BaSb2F12 in P-1, No. 2 was studied in r²SCAN+rVV10, where its mean electron effective mass equals 0.81 electron masses.
K2NaP in P6_3/mmc, No. 194 was studied in r²SCAN+rVV10, where its mean electron effective mass equals 0.20 electron masses.